LaY3Cu4S4Te4 (P1, #1); PET-MAD-S 1.6+D3(BJ) (machine-learned potential); cell volume (16 atoms) 348.0 Å³
rock-salt ZrN (Fm-3m); PBEsol; cell volume (Z = 4) 94.40 Å³
In4As3P (Cm); GFN1-xTB (tight binding); cell volume 442.2 Å³; number of atoms in the cell 16
HfZrTiN3 (Fmm2, #42); RPBE; cell volume 276.1 Å³; number of formula units Z 4
YTiC (P4/nmm); r²SCAN; cell volume (6 atoms) 106.2 Å³; volume per atom 17.70 Å³
Mn2FePtPd2 (P4mm); PBEsol (remark: not the ground state); cell volume (Z = 1) 83.99 Å³
ordered Sn0.5Ge0.5Se0.5Te0.5 (R3m, #160); HSE06; cell volume (hexagonal axes, 12 atoms) 332.5 Å³; volume per atom 27.71 Å³
SrSc2ThO6 (I-42m, #121); r²SCAN; cell volume 262.2 Å³; number of formula units Z 2
Tl2Pb2O3 (P2_1/c, #14); r²SCAN; cell volume 619.6 Å³; number of atoms in the cell 28; volume per atom 22.13 Å³
Sc5Mn2Cd4 (Pbam); PBE; cell volume 454.3 Å³; number of atoms in the cell 22
Pd2SeI2 (I4_1/amd, #141); HSE06; cell volume (20 atoms) 700.6 Å³
IrCoAl4 (P4/mmm, #123); MACE-MPA-0 (machine-learned potential); cell volume 95.23 Å³; number of formula units Z 1
ordered Hf0.25Zr0.25Ti0.5S2 (P-1, #2); HSE06+D3; cell volume (12 atoms) 253.8 Å³
Ti2Nb4Cd4Al2C3 (R-3m, #166); r2SCAN+rVV10; cell volume (hexagonal axes) 705.6 Å³; number of formula units Z 3
GaAl2Sb3 (P-3m1, #164); PBE; cell volume (Z = 2) 289.7 Å³
YSc2AlN4 (R-3m, #166); HSE06; cell volume (hexagonal axes, Z = 3) 271.4 Å³
hexagonal BiPO4 (P3_121, #152); r²SCAN; cell volume 275.0 Å³; number of formula units Z 3
TiZrIn (I4mm); HISS; cell volume 122.2 Å³; number of atoms in the cell 6
Ag2Zn4AlGaO8 (Amm2); MACE-MPA-0 (machine-learned potential); cell volume (32 atoms) 414.1 Å³
PdSb4O6 (Fd-3m, #227); r2SCAN+rVV10; cell volume (Z = 8) 1375 Å³
ZnMg4Se2Te3 (I-4m2); PBEsol; cell volume (20 atoms) 585.2 Å³
LaSc2S4Br (P4/mmm); PBEsol; cell volume 228.5 Å³; number of atoms in the cell 8
Pt3S8 (R-3, #148); vdW-DF2; cell volume (hexagonal axes, Z = 3) 679.8 Å³; volume per atom 20.60 Å³
Zr3TaSi8 (C222, #21); PET-OMat-S (machine-learned potential); cell volume (24 atoms) 387.5 Å³